Simulation summary

formula, space group, system, functional, result
orthorhombic perovskite SrPbO₃(100) slab, -, "outermost layer 2 O, subsurface SrO", r2SCAN, outer atoms move out from slab middle (O) -0.24 Å
Gd₂Si₂O₇(001) slab, P2₁/c, "outermost layer O, subsurface O and GdO₂", r2SCAN, outer atoms move out from slab middle (O) -0.01 Å
CuAgZn₂(100) slab, P4/mmm, "outermost layer half a plane of Zn, subsurface CuAg", r2SCAN, outer atoms move out from slab middle (Zn) -0.26 Å
CaPdPtGe₂(101) slab, P4/nmm, "outermost layer half a plane of Ca, subsurface PdGe", r2SCAN, outer atoms move out from slab middle (Ca) -0.33 Å
Ti₆GaN(112̄0) slab, R3̄, "outermost layer Ti, subsurface Ti and Ti", r2SCAN, outer atoms move out from slab middle (Ti) -0.20 Å
monoclinic CuNb2O6, P21/c, "(011) surface, ending in O over O and O", r2SCAN, outer atoms move out from slab middle (O) -0.05 Å
ZnF2, Pbcn, "(010) surface, ending in 2 F over Zn", r2SCAN, outer atoms move out from slab middle (F) -0.01 Å
LiSr₃RuO₆(011̄2) slab, R3̄c, "outermost layer half a plane of LiSr, subsurface O", r2SCAN, outer atoms move out from slab middle (Li) -0.33 Å; outer atoms move out from slab middle (Sr) -0.20 Å